Computed values

With r²SCAN+U, we obtain for RaNi2(AsO4)2 (R-3) a shortest As–O bond length of 1.66 Å, a shortest Ni–O bond length of 2.06 Å and a shortest Ra–O bond length of 2.95 Å.
With r²SCAN+rVV10, we obtain for C24H24MnN6O8S2 (P-1) a shortest H–O bond length of 0.98 Å, a shortest N–H bond length of 1.02 Å, a shortest H–C bond length of 1.08 Å, a minimum N–N interatomic distance of 1.26 Å, a minimum C–C interatomic distance of 1.38 Å and a shortest O–S bond length of 1.46 Å.
Calculations on RhPd2Zn3Ga3 (P-62m) with DFT-r2SCAN yield a shortest Rh–Ga bond length of 2.53 Å, a shortest Pd–Ga bond length of 2.57 Å and a shortest Pd–Zn bond length of 2.69 Å.
With DFT-r2SCAN, we obtain for NbMnCoAl (F-43m) a shortest Mn–Al bond length of 2.56 Å, a shortest Nb–Co bond length of 2.56 Å and a shortest Nb–Mn bond length of 2.56 Å.